Computed values

At the r²SCAN+U level, Cs4UBr7 [C2/m, no. 12] shows an other spins edge below the valence band top of 1.71 eV and an other spins edge above the conduction band bottom of 0.60 eV.